Computed values

Cr1 Ni1 O4 (Cmcm) by PBEsol -> volume of the unit cell 265.8 Å³, number of formula units Z 4, volume per atom 11.08 Å³
Cu4SeTe3 (P4mm) by PBE+D3(BJ) -> unit-cell volume 162.7 Å³, number of atoms in the cell 8
Br1 Mn1 O2 Ra1 (Cmcm) by r2SCAN+U -> conventional cell volume (20 atoms) 471.6 Å³
C1 Hf4 N3 (Pmmm) by PET-OMat-S (machine-learned potential) -> unit cell volume (Z = 1) 95.15 Å³, volume per atom 11.89 Å³
VPd2Ag (P4/mmm) by HSE06 -> unit cell volume 59.91 Å³, number of atoms in the cell 4
Sr18NiTi6Ge2O36 (Fmmm) by r2SCAN -> volume of the conventional unit cell 3349 Å³, number of formula units Z 4
Sc6MnIr5 (Cmmm) by r2SCAN -> conventional cell volume 407.0 Å³, number of formula units Z 2
O4 Sc5 Y3 (C2) by MACE-MPA-0 (machine-learned potential) -> conventional cell volume 418.2 Å³, number of formula units Z 2
Ca3Ni4Ga4 (I-43m) by PBE -> volume of the conventional unit cell (22 atoms) 403.9 Å³
Ag3 Au1 Pd20 (I4/mmm) by r2SCAN -> volume of the conventional unit cell (48 atoms) 734.0 Å³
Cr1 F6 Zn1 (R-3) by PBEsol -> cell volume V (hexagonal axes, 24 atoms) 291.7 Å³
LiLa2RuO6 (C2/m) by PBEsol -> cell volume (20 atoms) 237.0 Å³
K1 La1 O6 V1 W1 (R-3) by HSE06 -> unit cell volume (hexagonal axes) 752.4 Å³, number of atoms in the cell 60
B2 N1 P1 (P3m1) by rev-vdW-DF2 -> unit cell volume (Z = 1) 35.31 Å³, volume per atom 8.829 Å³
In1 Na1 O1 (C2/m) by r2SCAN -> unit cell volume (12 atoms) 210.7 Å³
AlB4N5 (R3m) by PET-MAD-S 1.6 (machine-learned potential) -> cell volume (hexagonal axes) 202.8 Å³, number of formula units Z 3, volume per atom 6.758 Å³